{"formula": "La5B4N9", "sg": "Pbcm", "xc": "r²SCAN", "one-dimensional r.m.s. amplitude of vibration of lanthanum atoms at 0 K [Å]": 0.033, "one-dimensional r.m.s. amplitude of vibration of boron atoms at 0 K [Å]": 0.051, "one-dimensional r.m.s. amplitude of vibration of nitrogen atoms at 0 K [Å]": 0.059}
{"formula": "Ca2ZnAsP", "sg": "Cmc2_1", "xc": "r²SCAN", "one-dimensional r.m.s. amplitude of vibration of calcium atoms at 0 K [Å]": 0.052, "one-dimensional r.m.s. amplitude of vibration of zinc atoms at 0 K [Å]": 0.048, "one-dimensional r.m.s. amplitude of vibration of arsenic atoms at 0 K [Å]": 0.042, "one-dimensional r.m.s. amplitude of vibration of phosphorus atoms at 0 K [Å]": 0.052}
{"formula": "SrGa2B2O7", "sg": "Cmcm", "xc": "r²SCAN", "one-dimensional r.m.s. amplitude of vibration of strontium atoms at 0 K [Å]": 0.042, "one-dimensional r.m.s. amplitude of vibration of gallium atoms at 0 K [Å]": 0.038, "one-dimensional r.m.s. amplitude of vibration of boron atoms at 0 K [Å]": 0.055, "one-dimensional r.m.s. amplitude of vibration of oxygen atoms at 0 K [Å]": 0.059}
{"formula": "ordered Sr0.5Ca0.5F", "sg": "R-3m", "xc": "r²SCAN", "one-dimensional r.m.s. amplitude of vibration of strontium atoms at 0 K [Å]": 0.044, "one-dimensional r.m.s. amplitude of vibration of calcium atoms at 0 K [Å]": 0.056, "one-dimensional r.m.s. amplitude of vibration of fluorine atoms at 0 K [Å]": 0.066}
{"formula": "tin disulfide (SnS2)", "sg": "R-3m", "xc": "r²SCAN+rVV10", "one-dimensional r.m.s. amplitude of vibration of tin atoms at 0 K [Å]": 0.039, "one-dimensional r.m.s. amplitude of vibration of sulfur atoms at 0 K [Å]": 0.052}
{"formula": "CuGa5Te8", "sg": "P-42m", "xc": "r²SCAN+rVV10", "one-dimensional r.m.s. amplitude of vibration of copper atoms at 0 K [Å]": 0.053, "one-dimensional r.m.s. amplitude of vibration of gallium atoms at 0 K [Å]": 0.046, "one-dimensional r.m.s. amplitude of vibration of tellurium atoms at 0 K [Å]": 0.040}
{"formula": "Sr2CuRhO6", "sg": "I4/m", "xc": "r²SCAN", "one-dimensional r.m.s. amplitude of vibration of strontium atoms at 0 K [Å]": 0.042, "one-dimensional r.m.s. amplitude of vibration of copper atoms at 0 K [Å]": 0.039, "one-dimensional r.m.s. amplitude of vibration of rhodium atoms at 0 K [Å]": 0.031, "one-dimensional r.m.s. amplitude of vibration of oxygen atoms at 0 K [Å]": 0.062}
{"formula": "Ba6Ga5O", "sg": "R-3c", "xc": "r²SCAN", "one-dimensional r.m.s. amplitude of vibration of barium atoms at 0 K [Å]": 0.043, "one-dimensional r.m.s. amplitude of vibration of gallium atoms at 0 K [Å]": 0.050, "one-dimensional r.m.s. amplitude of vibration of oxygen atoms at 0 K [Å]": 0.073}
{"formula": "CoSi(BO3)2", "sg": "R-3", "xc": "r²SCAN+U", "one-dimensional r.m.s. amplitude of vibration of cobalt atoms at 0 K [Å]": 0.039, "one-dimensional r.m.s. amplitude of vibration of silicon atoms at 0 K [Å]": 0.039, "one-dimensional r.m.s. amplitude of vibration of boron atoms at 0 K [Å]": 0.049, "one-dimensional r.m.s. amplitude of vibration of oxygen atoms at 0 K [Å]": 0.048}
{"formula": "LaZr2F11", "sg": "Ibam", "xc": "r²SCAN", "one-dimensional r.m.s. amplitude of vibration of lanthanum atoms at 0 K [Å]": 0.032, "one-dimensional r.m.s. amplitude of vibration of zirconium atoms at 0 K [Å]": 0.033, "one-dimensional r.m.s. amplitude of vibration of fluorine atoms at 0 K [Å]": 0.070}
{"formula": "MnIn(BO3)2", "sg": "P-1", "xc": "r²SCAN+U", "one-dimensional r.m.s. amplitude of vibration of manganese atoms at 0 K [Å]": 0.037, "one-dimensional r.m.s. amplitude of vibration of indium atoms at 0 K [Å]": 0.033, "one-dimensional r.m.s. amplitude of vibration of boron atoms at 0 K [Å]": 0.051, "one-dimensional r.m.s. amplitude of vibration of oxygen atoms at 0 K [Å]": 0.054}
{"formula": "GaCrO3", "sg": "C2/c", "xc": "r²SCAN+U", "one-dimensional r.m.s. amplitude of vibration of gallium atoms at 0 K [Å]": 0.036, "one-dimensional r.m.s. amplitude of vibration of chromium atoms at 0 K [Å]": 0.035, "one-dimensional r.m.s. amplitude of vibration of oxygen atoms at 0 K [Å]": 0.052}
{"formula": "NaPdPS4", "sg": "I4/mcm", "xc": "r²SCAN", "one-dimensional r.m.s. amplitude of vibration of sodium atoms at 0 K [Å]": 0.089, "one-dimensional r.m.s. amplitude of vibration of palladium atoms at 0 K [Å]": 0.043, "one-dimensional r.m.s. amplitude of vibration of phosphorus atoms at 0 K [Å]": 0.050, "one-dimensional r.m.s. amplitude of vibration of sulfur atoms at 0 K [Å]": 0.058}
{"formula": "YZn5", "sg": "P6/mmm", "xc": "r²SCAN", "one-dimensional r.m.s. amplitude of vibration of yttrium atoms at 0 K [Å]": 0.042, "one-dimensional r.m.s. amplitude of vibration of zinc atoms at 0 K [Å]": 0.046}
{"formula": "CaNi2Si2", "sg": "I4/mmm", "xc": "r²SCAN", "one-dimensional r.m.s. amplitude of vibration of calcium atoms at 0 K [Å]": 0.047, "one-dimensional r.m.s. amplitude of vibration of nickel atoms at 0 K [Å]": 0.043, "one-dimensional r.m.s. amplitude of vibration of silicon atoms at 0 K [Å]": 0.049}
{"formula": "calcium tantalum oxynitride (CaTaO2N)", "sg": "Pmc2_1", "xc": "r²SCAN", "one-dimensional r.m.s. amplitude of vibration of calcium atoms at 0 K [Å]": 0.049, "one-dimensional r.m.s. amplitude of vibration of tantalum atoms at 0 K [Å]": 0.027, "one-dimensional r.m.s. amplitude of vibration of oxygen atoms at 0 K [Å]": 0.057, "one-dimensional r.m.s. amplitude of vibration of nitrogen atoms at 0 K [Å]": 0.055}